Computed values

At the r2SCAN+rVV10 level, Cs2Dy2HfS6 (C2/m) shows an electron mass parallel to the b-axis of 0.36 m0, an effective mass m_n* for electrons 16° away from [101] of 0.77 m0 and an effective mass m_n* for electrons 2° away from [10−1] of 1.7 m0.

According to r2SCAN meta-GGA, Zn4Tm8Ba5O21 (I4/m) has a m_e* (∥ ab) of 5.8 m0 and an electron effective mass along the c axis of 1.0 m0.

At the r2SCAN meta-GGA level, AuNa2As (Cmcm) shows an electron effective mass along the c axis of 0.080 m0, an electron effective mass along the a axis of 0.47 m0 and an electron mass parallel to the b-axis of 0.83 m0.

At the r2SCAN meta-GGA level, EuNa2IO6 (P2_1/c) shows an electron mass parallel to the b-axis of 7.1 m0, an effective mass of electrons at an angle of 5° to the crystallographic a axis of 12 m0 and a m_e* (5° from c*) of 45 m0.

At the r2SCAN meta-GGA level, Ba2CaCu2ZnO6 (P4/mmm) shows a m_e* (∥ ab) of 0.61 m0.

At the r2SCAN meta-GGA level, PuLiOSe (P4/nmm) shows a m_e* (∥ ab) of 2.6 m0.

According to r2SCAN+rVV10, Pt2MnSe6 (C2/m) has a m_n* at 9° to the bc-plane normal of 0.57 m0, an electron mass parallel to the b-axis of 0.83 m0 and an electron effective mass in a direction tilted 9 degrees from the c axis of 1.2 m0.

At the r2SCAN+rVV10 level, C8H14CaN4O8S2 (P-1) shows an effective mass m_n* for electrons 27° away from [10−1] of 3.9 m0, an effective mass m_n* for electrons 17° away from [101] of 5.9 m0 and a m_e* at 10° from the (010) plane normal of 9.5 m0.